1. Sr3AlHO4 (I4/mcm): DFT (r2SCAN) volume of the conventional unit cell (36 atoms) 507.2 Å³
2. Ba2ZrNbO6 (P4/mmm): DFT-PBE unit-cell volume (10 atoms) 146.0 Å³
3. MgB2O4 (I-4): DFT (r2SCAN) cell volume (Z = 2) 115.6 Å³, volume per atom 8.260 Å³
4. Hf2Ru (P4/mmm): N12 unit cell volume (Z = 2) 108.5 Å³, volume per atom 18.09 Å³
5. Ge3Si (R3m): GFN1-xTB (tight binding) unit cell volume (hexagonal axes) 284.9 Å³, number of formula units Z 3
6. Y2InP (R-3m): SevenNet-0 (machine-learned potential) cell volume V (hexagonal axes) 313.1 Å³, number of atoms in the cell 12
7. FeB-type TiSi (Pnma): DFT-PBEsol unit cell volume 116.0 Å³, number of atoms in the cell 8
8. InAl2P3 (Imm2): DFT-PBEsol cell volume 263.2 Å³, number of formula units Z 2
9. Ag2InGaSe4 (I-4): DFT-PBEsol volume of the unit cell 428.8 Å³, number of formula units Z 2
10. Tl2ZnCoF6 (Fm-3m): r2SCAN+U cell volume V (Z = 4) 563.2 Å³
11. W3MoS2Te6 (Pm): rev-vdW-DF2 unit cell volume 291.5 Å³, number of formula units Z 1, volume per atom 24.29 Å³
12. Mg2HfZn6 (P6/mmm): HISS cell volume V (9 atoms) 152.2 Å³
13. Y(CO3)(OH)·H2O (Cmc21): r2SCAN+rVV10 unit cell volume (40 atoms) 358.4 Å³, volume per atom 8.960 Å³
14. Sc2Zr3Ge4 (P21/c): DFT (r2SCAN) cell volume V 354.6 Å³, number of atoms in the cell 18, volume per atom 19.70 Å³
15. RbY5Se8 (C2/m): r2SCAN+rVV10 unit-cell volume (Z = 2) 836.1 Å³
16. TaO2Te (P21/m): DFT (r2SCAN) cell volume V (Z = 4) 317.6 Å³
17. BaMg2In (Cmcm): DFT (r2SCAN) unit cell volume (32 atoms) 1032 Å³
18. ScSbS2F2 (Pmn21): HSE06+D3(BJ) conventional cell volume 236.7 Å³, number of atoms in the cell 12
19. TiSi2O6 (C2): DFT (r2SCAN) cell volume V (Z = 2) 257.3 Å³, volume per atom 14.30 Å³
20. LaSeCl (F-43m): hybrid DFT (HSE06) volume of the conventional unit cell 344.9 Å³, number of atoms in the cell 12
21. ScZrPTe (R3m): DFT (r2SCAN) unit cell volume (hexagonal axes, 12 atoms) 260.5 Å³, volume per atom 21.71 Å³
22. V2AlC MAX phase: DFT (LDA) unit-cell volume (8 atoms) 91.86 Å³, volume per atom 11.48 Å³
23. HfRh2Zn (Immm): DFT (r2SCAN) conventional cell volume (Z = 2) 120.7 Å³
24. NiGe (Pm-3m): DFT-PBEsol unit cell volume 25.16 Å³, number of atoms in the cell 2, volume per atom 12.58 Å³
25. Ge2Si (I41/amd): DFT-PBEsol unit cell volume (12 atoms) 263.1 Å³
26. Cu5SeS4 (C2/m): r2SCAN+rVV10 cell volume V (80 atoms) 1366 Å³
27. BPO3F2 (Cc): DFT-PBE cell volume V (28 atoms) 358.1 Å³
28. Ge7Si (Cm): GFN1-xTB (tight binding) volume of the conventional unit cell 384.8 Å³, number of formula units Z 2
29. AsP3S6 (Pc): HSE06+D3 volume of the unit cell 425.6 Å³, number of atoms in the cell 20, volume per atom 21.28 Å³
30. Nb2WMo2 (R-3m): DFT-PBEsol volume of the unit cell (hexagonal axes) 242.8 Å³, number of formula units Z 3
31. MgCd2S3 (P3m1): PET-OMAD-S (machine-learned potential) unit cell volume 144.0 Å³, number of atoms in the cell 6
32. CaYPt4Zn2 (P-6m2): optB88-vdW unit cell volume 152.2 Å³, number of atoms in the cell 8, volume per atom 19.03 Å³